Simulation summary

LiAm3TaO6 (#167)
functional: HSE
calculated smallest valence-to-conduction band separation at the same k-point: 1.45 eV

C2221 BaNb2O6(021) on P-4m2 Si3Ge(110) [diamond structure (100)]
functional: r²SCAN+rVV10
minimum atom–atom distance between film and substrate: 1.66 Å
interface dipole barrier: -1.62 eV

SrPtGaGe2 (#119)
functional: r²SCAN
average QTAIM charge of Sr: 1.39 e
average QTAIM charge of Pt: -1.06 e
average QTAIM charge of Ga: 0.24 e
average QTAIM charge of Ge: -0.29 e

sodium gallate (#33), Mg-on-Ga substitution, under the most favorable growth conditions for the defect
functional: r²SCAN with HSE06 band edges
remark: further charges may be stable
formation energy E_f of the defect with charge +2 for a Fermi level at the top of the valence band: 1.47 eV
formation energy E_f of the defect with charge +1 for a Fermi level at the top of the valence band: 1.68 eV
formation energy E_f of the defect with charge -1 for a Fermi level at the top of the valence band: 3.33 eV

amorphous In46Ga24Zn20Sn10 oxide
functional: r²SCAN+rVV10
remark: a learned potential made the glass
mass density: 6.24 g cm⁻³

CaAlCmO4 (#107)
functional: HSE
calculated band-gap energy: 4.76 eV

MgSnGeO5 (#15)
functional: r²SCAN
hull distance: 105 meV atom⁻¹
atomisation energy per atom: 4.95 eV atom⁻¹
ρ: 5.16 g cm⁻³
ΔE_f with SOC: -2.062 eV atom⁻¹

YPd3Al2 (#194)
functional: r²SCAN
Fermi-level DOS projected onto Y 4d orbitals (per eV per Y atom): 0.60
Fermi-level DOS projected onto Pd 4d orbitals (per eV per Pd atom): 0.18
Fermi-level DOS projected onto Al 3p orbitals (per eV per Al atom): 0.34

Mo6Co5Si7 (Ama2), (100) surface, no spin
functional: r²SCAN
surface energy γ: 2.48 J/m²

Ti2RhC (R-3m)
functional: r²SCAN
real permittivity ε′ at 633 nm: 3.7
ε_2 at 633 nm: 21

YAg2SbSe4 (#10)
functional: r²SCAN
G: 20.0 GPa
E-modulus: 54.2 GPa
transverse contraction ratio: 0.35
ρ: 6.42 g cm⁻³
bulk modulus B: 61.0 GPa
universal anisotropic index: 0.78

Ag2ScAlSe4 (#31)
functional: r²SCAN+rVV10
main component V_zz of the EFG tensor at Ag: -4.74 ×10²¹ V/m²
asymmetry parameter of the electric field gradient at Ag: 0.28
main component V_zz of the EFG tensor at Sc: 1.49 ×10²¹ V/m²
asymmetry parameter of the electric field gradient at Sc: 0.69
magnitude of C_Q(Sc): 7.91 MHz
highest ν_NQR(Sc): 1.61 MHz

cadmium silicon phosphide (#122), In-on-Cd substitution
functional: HSE
(1+/0) level relative to the valence band maximum: 1.98 eV
(1+/0) level's depth below the conduction band minimum: 0.03 eV

SrOsTeO6 (#149)
functional: r²SCAN
hull distance: 24 meV atom⁻¹
atomisation energy per atom: 4.91 eV atom⁻¹
ρ: 6.42 g cm⁻³
ΔE_f with SOC: -1.653 eV atom⁻¹

C18H10N2SSe (#31)
functional: r²SCAN+rVV10
d_NN(C–H): 1.08 Å
d_NN(C–N): 1.31 Å
minimum C–C interatomic distance: 1.37 Å
d_NN(C–S): 1.76 Å
d_NN(C–Se): 1.91 Å

Ca2YbReO6 (#14)
functional: HSE
maximum magnitude of the atomic-sphere moment μ(Yb): 0.96 Bohr magnetons
maximum magnitude of the atomic-sphere moment μ(Re): 0.93 Bohr magnetons

K3OsO4(OH)2 (#11)
functional: r²SCAN
effective density of states for holes at room temperature: 5.1e+20 cm⁻³
energy separation to the next valence band of the same spin: 0.00 eV
depth of the opposite-spin valence-band top below the VBM: 1.38 eV

monoclinic lanthanum vanadite
functional: r²SCAN+U
rms displacement of O along the a axis at 298 K: 0.083 Å
O rms displacement from equilibrium along b, ⟨u_b²⟩^(1/2), at 298 K: 0.088 Å
O c-axis RMS displacement at 298 K: 0.083 Å

Hf2Zn3 (#63), (001) slab, 4.2-Å-thick slab
functional: HSE
N(E) within ~0.2 eV of E_F: 0.927 states/eV per atom

NiMn2Ti3(PO4)6 (R3)
functional: r²SCAN+U shifted to the HSE06 gap
E_onset (direct absorption, α = 1/μm): 3.74 eV
calculated onset–gap separation (E_onset − E_gap): 0.17 eV
E_onset (direct absorption, α = 10/μm): 4.35 eV
589 nm absorption coefficient due to k-conserving transitions: 0.00 per μm
ideal solar cell efficiency for a 0.5 μm thick absorber with direct absorption only: 0.5 %

ordered Hg0.5Cd0.5Te (#8), hole transport
functional: HSE06+SOC
thermoelectric power (TEP) at 600 K with doping of 1e+18 per cubic centimetre: 487 uV/K
thermoelectric power (TEP) at 600 K with doping of 1e+19 per cubic centimetre: 346 uV/K
thermoelectric power (TEP) at 600 K with doping of 1e+20 per cubic centimetre: 169 uV/K
thermoelectric power (TEP) at 600 K with doping of 1e+21 per cubic centimetre: 52 uV/K

RbAlTi2O6 (#15)
functional: r²SCAN+SOC
r2SCAN-calculated gap including spin-orbit effects: 3.69 eV

SrZrSb (P4/nmm)
functional: r²SCAN+rVV10
K_0: 56 GPa

perovskite KMgF3 (Pm-3m), O on F's site
functional: r²SCAN with HSE06 band edges
zero-phonon transition energy for hole capture by the q = -1 defect: 4.98 eV
d_FC (hole capture, initial charge state -1): 1.64 eV
average phonon energy ⟨ħω⟩ for hole trapping at a defect of charge -1: 53 meV
lower limit of the Huang-Rhys parameter for hole capture at q = -1: 31.2
free-to-bound emission peak (radiative hole capture, initial q = -1): 3.34 eV

Ag2ZnSiSSe3 (#8), Cm-ordered, unlike-pair fraction 50%
functional: HSE
ΔH_f: -0.52 eV atom⁻¹

Y2CuZn (#123)
functional: r²SCAN
unscreened plasma frequency: 4.12 eV
Fermi-surface rms average of v_F: 4.52 ×10⁵ m/s
λ × ρ_0: 13.6 ×10⁻¹⁶ Ω m²
minimum plasma energy ħω_p: 3.95 eV
maximum plasma frequency: 4.21 eV
product of bulk resistivity and mean free path (ρ_0λ) along the optimal axis: 13.3 ×10⁻¹⁶ Ω m²

cryolite-type sodium hexafluoroscandate, interstitial F
functional: r²SCAN with HSE06 band edges
ZPL of the conduction-band-to-defect transition (initial charge state 0): 6.76 eV
relaxation energy E_rel (electron capture, initial charge 0): 2.67 eV
average phonon energy for electron capture in charge state 0: 56 meV
Huang–Rhys factor (lower bound) for electron capture in the 0 charge state: 47.8
luminescence band maximum for radiative capture of an electron by the defect with charge 0: 4.09 eV

Cs2NaVCl6 (#225), T/K = 300
functional: r²SCAN+U+rVV10
percentage ratio of third-order to harmonic forces under classical thermal sampling: 23
percentage contribution of four-phonon processes to the scattering of heat-carrying phonons: 17
percent of lattice heat conduction due to interband phonon tunneling: 15

CaScOsO6 (#163)
functional: r²SCAN
volume: 13.0 A^3/atom

orthorhombic silicon diselenide, B-on-Si substitution
functional: HSE
(0/1-) level relative to the valence band maximum: 0.80 eV
(0/1-) level's depth below the conduction band minimum: 1.90 eV

NbRhAl2 (#123)
functional: revTPSS
N(E) within ~0.2 eV of E_F: 0.386 states/eV per atom

P4/nmm NdSF(001) on I-42d CuGaSe2(101)
functional: r²SCAN+rVV10 with HSE06 band edges
remark: 4f levels left out
E_v(film) - E_v(substrate): -1.56 eV
E_c(film) - E_c(substrate): -0.874 eV